{"formula": "WAu4", "sg": "I4/m", "case": "+2% uniaxial strain along [100]", "xc": "DFT-r2SCAN", "strain energy [meV/atom]": 1.271, "tension-positive uniaxial stress [GPa]": 1.297}
{"formula": "Ga2Al2BAs5", "sg": "R3m, rhombohedral", "case": "-2.4% uniaxial deformation along [0001]", "xc": "GFN1-xTB (tight binding)", "strain energy [meV/atom]": 4.625, "tension-positive uniaxial stress [GPa]": -2.933}
{"formula": "HfTaPt10", "sg": "C2/m, monoclinic", "case": "-2% (001) biaxial strain", "xc": "DFT-r2SCAN", "remark": "doubtful", "strain energy [meV/atom]": 12.24}
{"formula": "Pb5SO8", "sg": "P21/c", "case": "+1% biaxial strain in the (001) plane", "xc": "PET-OMAD-S (machine-learned potential)", "strain energy [meV/atom]": 0.615, "direction-averaged in-plane stress σip (positive for tension) [GPa]": 0.499}